First-principles data

Formula, Symmetry, Case, Theory, Remark, Result
Sc3C2F, Immm, -, r2SCAN, -, "electrons per atom (filled shells, Sc 3d) 1.7; band centre from the Fermi level (filled shells, Sc 3d) -2.60 eV; electrons per atom (filled shells, C 2p) 3.5; band centre from the Fermi level (filled shells, C 2p) -1.77 eV; electrons per atom (filled shells, F 2p) 5.6; band centre from the Fermi level (filled shells, F 2p) -8.24 eV"
Li2IrAgH6, P-3m1, -, r²SCAN shifted to the HSE06 gap, -, onset of direct absorption at 1 per μm 3.82 eV; computed onset above band gap 0.78 eV; onset of direct absorption at 10 per μm 4.81 eV; direct absorption at 589 nm 0.00 per μm; efficiency of an ideal solar cell 0.5 μm thick by direct absorption 0.2 %
Pt5As, C2/m, -, r2SCAN, -, width of hyperbolic range 0.00 eV; mean interband ε2 from 800 to 2500 nm 60
MgNiAs, P4/nmm, -, r2SCAN, -, mean Bader basin volume (Mg) 6.0 Å³; mean Bader basin volume (Ni) 13.4 Å³; mean Bader basin volume (As) 26.8 Å³
Ca3Rh, Pnma, -, r2SCAN, -, plasma frequency 2.59 eV; rms Fermi velocity 3.80 ×10⁵ m/s; resistivity times mean free path 29.3 ×10⁻¹⁶ Ω m²; lowest plasma frequency 2.31 eV; highest plasma frequency 2.83 eV; resistivity times mean free path along best axis 24.7 ×10⁻¹⁶ Ω m²
(110)-oriented ScNi5Al4 surface, P4/mmm, film 6.1 angstroms in thickness, LDA, doubtful: it includes the strain energy of another functional's geometry, surface energy 1.87 J/m2
TlAgTeCl6, P312, -, r²SCAN+rVV10 shifted to the HSE06 gap, -, refractive index at long wavelengths 2.10; electronic permittivity 4.41; refractive index at 589 nm 2.23; birefringence at long wavelengths 0.025; birefringence at 589 nm 0.036; Abbe number 10
ZnCoF6, P-31c, -, r²SCAN+U, -, distance to the next valence band of its spin 0.00 eV
ilmenite-type SnTiO3, R-3, -, PBEsol, -, lowest optical phonon at the zone centre (negative if imaginary) 82.40 cm⁻¹; lattice thermal conductivity across the c axis at 300 K 10.48 W/(m K); lattice thermal conductivity along the c axis at 300 K 1.336 W/(m K)
Sc7Rh2Se2, Imm2, -, r2SCAN, -, reflectance (450 nm) 35 %; reflectance (550 nm) 40 %; reflectance (633 nm) 47 %; reflectance (650 nm) 49 %
YMoO3, Pnma, -, r²SCAN+U, -, mean Bader charge (Y) 2.22 e; mean Bader charge (Mo) 1.92 e; mean Bader charge (O) -1.38 e
SrIr6In12, R-3m, -, r2SCAN, -, formation energy -0.26 eV/atom
W3CuAl2, P2/m, with the lattice vectors of Ti3CuAl2, HSE06, -, computed band gap 0.00 eV
SnNi3S4, P-43m, -, GAM, -, lowest optical phonon at the zone centre (negative if imaginary) 82.35 cm⁻¹
(101)-oriented AgMg2InTe4 surface, I-42m, "top layer a half layer of Ag, then Te, from the bulk band edges", r²SCAN+rVV10, -, surface ionization energy 5.62 eV
Hf2Rh5Al, Pbam, -, r2SCAN, -, permittivity at 633 nm (ε1) 14; permittivity at 633 nm (ε2) 23